Within DFT (r2SCAN), HoAsS (Pnma) is found to have a phonon free energy at 50 K of 31 meV/atom, a phonon free energy at 100 K of 28 meV/atom, a phonon free energy at 200 K of 9 meV/atom, a phonon free energy at 298 K of -20 meV/atom, a phonon free energy at 600 K of -152 meV/atom and a phonon free energy at 1000 K of -387 meV/atom.